First-principles data

At the DFT-r2SCAN level, Ca6Ga2O (P21/c) shows a 11 component of the elastic stiffness tensor in Voigt notation of 62.8 GPa, a 12 component of the elastic stiffness tensor in Voigt notation of 19.8 GPa, a 13 component of the elastic stiffness tensor in Voigt notation of 32.4 GPa, a 22 component of the elastic stiffness tensor in Voigt notation of 35.4 GPa, a 23 component of the elastic stiffness tensor in Voigt notation of 17.5 GPa and a 33 component of the elastic stiffness tensor in Voigt notation of 47.2 GPa.
At the r2SCAN+rVV10 level, a NaMgF3 (010)/BaO2 (001) junction shows an interfacial work of separation of 1.09 J m-2, a shortest film–substrate distance of 2.05 Å and an interfacial dipole shift of 0.528 eV.
At the r2SCAN+rVV10 level, GdBiI6 (C2) shows a convex hull distance ΔE_hull of 4 meV atom⁻¹, a cohesive energy of the solid of 2.99 eV atom⁻¹, a mass per unit volume of 5.40 g/cm³ and a heat of formation with spin-orbit effects included of -1.000 eV atom⁻¹.
According to r2SCAN+rVV10, AgRe2O8 (P-1) has an opposite-spin valence band edge below the VBM of 0.14 eV and an energy separation between the spin-up and spin-down conduction band minima of 2.70 eV.
According to DFT-r2SCAN, amorphous (HfO2)0.521(Al2O3)0.212(SiO2)0.267 (remark: a learned potential made the glass) has a static relative permittivity of 11.429.
According to r2SCAN+rVV10 with HSE06 band edges, interstitial Bi in bismuthinite (bismuth sulphide) has a 300 K emission peak width (FWHM) for capture of a VBM hole by the +1 charge state of 0.29 eV.
According to DFT-HSE06, a random alloy of Cu0.75Ag0.25GaTe2 (I-42d) has an Ec(k) − E_VBM at zone-boundary k = (0.5, 0.5, 0) of 1.57 eV.
At the DFT-PBEsol level, Sr2ZnTe2F2 (P-4m2) ((100) plane strained biaxially by +3.6%) (remark: doubtful) shows an εs of 15.
At the SevenNet-0+D3(BJ) (machine-learned potential) level, Mg4SnZnO6 (C2/m) shows a cell volume per atom of 11 Å3/atom.
At the DFT-r2SCAN level, Mg at the La position in amorphous La18.18Hf18.18O63.64 (at.%) (average over sites, Fermi level at the valence band maximum, relative to hcp Mg and double-hcp La metals) (remark: the same calculation in HSE06 failed its lab check; a learned potential made the glass) shows a ΔEf (charge state 0) of 5.01 eV and a ΔEf (charge state -1) of 5.23 eV.
At the DFT-r2SCAN level, the (111) surface of Na (P42/mnm) shows a surface energy σ of 0.2 J m-2. Measurements on Na (bcc, Im-3m) find a mean surface energy of 0.273 J/m² (polycrystal, ultrasonic measurement).
According to DFT-r2SCAN, CoPtBe2 (Fm-3m) has a compression modulus of 187 GPa.
At the DFT-HSE06 level, Ca2TaN3(100) surface (Cmc21) (Ca termination above N, from the bulk band edges) shows a surface ionization energy of 3.6 eV.
At the DFT-r2SCAN level, stibiocolumbite (NbSbO4) shows a ΔEf of -2.3 eV atom⁻¹.
According to r2SCAN+rVV10, a ZnTiO3 (10-14)/MgTi2O5 (001) junction has an interfacial work of separation of 1.10 J m-2, a shortest film–substrate distance of 1.92 Å and an interfacial dipole shift of 0.51 eV.
According to HSE06, on the structure from r2SCAN+U, cobalt(II) antimonate (CoSb2O6) (P42/mnm) has a high-frequency dielectric constant of 4.11.